- AlGaS2Te in Imm2, #44, 1/1 superlattice: r2SCAN+rVV10 (remark: doubtful) hole mass (harmonic mean over directions) 1.634 m_e
- AsIn3P2 in C222, #21: r2SCAN hole mass (harmonic mean over directions) 0.121 m_e
- LiN3 (lithium azide) in C2/m, #12: PBEsol (remark: doubtful) hole mass (harmonic mean over directions) 1.934 m_e
- GePtO4 in I41md: r2SCAN hole mass (harmonic mean over directions) 1.836 m_e
- ClIK2O6 in Pm, #6: mBJ (remark: doubtful) hole mass (harmonic mean over directions) 1.314 m_e
- Na3InCl6 in R3: HLE17 (remark: doubtful) hole mass (harmonic mean over directions) 6.732 m_e
- Cu2HPS4 in P1, #1: PBEsol (remark: doubtful) hole mass (harmonic mean over directions) 1.043 m_e
- KLaO6Sn2 in Imm2, #44: BEEF-vdW hole mass (harmonic mean over directions) 1.886 m_e
- Cu2HgTiSe4 in I-42m: r2SCAN (remark: doubtful) hole mass (harmonic mean over directions) 0.600 m_e
- AlC2O6Rb in R-3, #148: r2SCAN+D3(BJ) (remark: doubtful) hole mass (harmonic mean over directions) 4.094 m_e
- C6H7NSe3 in P21/m: SG4 (remark: doubtful) hole mass (harmonic mean over directions) 1.248 m_e
- AlBe4Ir in F-43m, #216: LMBJ hole mass (harmonic mean over directions) 0.277 m_e